Simulation summary

We ran r²SCAN on La4MnGa12 (Im-3m, No. 229) and found that its electrons per atom (filled shells, La 5d) is 2.4, its band centre from the Fermi level (filled shells, La 5d) is -2.41 eV, its electrons per atom (filled shells, La 4f) is 0.2, its band centre from the Fermi level (filled shells, La 4f) is -1.44 eV, its electrons per atom (filled shells, Mn 3d) is 5.5 and its band centre from the Fermi level (filled shells, Mn 3d) is -3.02 eV.

We ran r2SCAN+rVV10 on KIn5Cl6 (C2/m, No. 12) and found that its electrons per atom (filled shells, K 3p) is 6.0, its band centre from the valence band top (filled shells, K 3p) is -13.22 eV, its electrons per atom (filled shells, In 5s) is 1.8, its band centre from the valence band top (filled shells, In 5s) is -3.05 eV, its electrons per atom (filled shells, In 5p) is 0.9 and its electrons per atom (filled shells, Cl 3p) is 5.5.

We ran r²SCAN on VNi12Ga3 (P4/mmm) and found that its electrons per atom (filled shells, V 3d) is 3.9, its band centre from the Fermi level (filled shells, V 3d) is -2.85 eV, its electrons per atom (filled shells, Ni 3d) is 8.8, its band centre from the Fermi level (filled shells, Ni 3d) is -2.05 eV, its electrons per atom (filled shells, Ga 4s) is 1.3 and its band centre from the Fermi level (filled shells, Ga 4s) is -7.48 eV.

We ran r2SCAN+rVV10 on Tl3USn2S6 (C2/m) and found that its electrons per atom (filled shells, Tl 6s) is 1.9, its band centre from the valence band top (filled shells, Tl 6s) is -4.46 eV, its electrons per atom (filled shells, Tl 6p) is 0.9, its electrons per atom (filled shells, U 6d) is 2.7, its electrons per atom (filled shells, U 5f) is 2.8 and its band centre from the valence band top (filled shells, U 5f) is -0.97 eV.

We ran r2SCAN+rVV10 on Sr3Ca2Bi3 (P63/mcm, No. 193) and found that its electrons per atom (filled shells, Bi 6s) is 1.8, its band centre from the Fermi level (filled shells, Bi 6s) is -10.86 eV, its electrons per atom (filled shells, Bi 6p) is 4.9 and its band centre from the Fermi level (filled shells, Bi 6p) is -2.33 eV.

We ran r2SCAN+U+rVV10 on CoTiI6 (C2/m, No. 12) and found that its electrons per atom (filled shells, Co 3d) is 7.4, its band centre from the valence band top (filled shells, Co 3d) is -4.08 eV, its electrons per atom (filled shells, Ti 3d) is 2.6, its band centre from the valence band top (filled shells, Ti 3d) is -2.54 eV, its electrons per atom (filled shells, I 5p) is 5.3 and its band centre from the valence band top (filled shells, I 5p) is -1.99 eV.

We ran r²SCAN on CrFe2Ir3 (Cmmm) and found that its electrons per atom (filled shells, Cr 3d) is 4.9, its band centre from the Fermi level (filled shells, Cr 3d) is -2.44 eV, its electrons per atom (filled shells, Fe 3d) is 6.5, its band centre from the Fermi level (filled shells, Fe 3d) is -3.86 eV, its electrons per atom (filled shells, Ir 5d) is 8.0 and its band centre from the Fermi level (filled shells, Ir 5d) is -3.50 eV.

When Mg6AlS8 (Fm-3m, No. 225) is calculated with r²SCAN, the electrons per atom (filled shells, Al 3p) is 1.8, the electrons per atom (filled shells, S 3p) is 5.2 and the band centre from the Fermi level (filled shells, S 3p) is -1.90 eV.

When C5H9CuNO5 (P-1, No. 2) is calculated with r2SCAN+rVV10, the electrons per atom (filled shells, N 2p) is 2.9, the band centre from the valence band top (filled shells, N 2p) is -4.48 eV, the electrons per atom (filled shells, H 1s) is 0.7, the band centre from the valence band top (filled shells, H 1s) is -5.54 eV, the electrons per atom (filled shells, Cu 3d) is 9.3 and the band centre from the valence band top (filled shells, Cu 3d) is -2.14 eV.

We ran r²SCAN on MgInSn3 (Ama2, No. 40) and found that its electrons per atom (filled shells, Sn 5p) is 2.8 and its band centre from the Fermi level (filled shells, Sn 5p) is -2.61 eV.

When HfPdGa (P-62c, No. 190) is calculated with r²SCAN, the electrons per atom (filled shells, Ga 4p) is 2.4 and the band centre from the Fermi level (filled shells, Ga 4p) is -3.04 eV.

We ran r²SCAN on Na2UO4 (Cmmm, No. 65) and found that its electrons per atom (filled shells, U 6d) is 1.7, its band centre from the valence band top (filled shells, U 6d) is -3.18 eV, its electrons per atom (filled shells, U 5f) is 2.5, its band centre from the valence band top (filled shells, U 5f) is -1.73 eV, its electrons per atom (filled shells, O 2p) is 4.7 and its band centre from the valence band top (filled shells, O 2p) is -2.05 eV.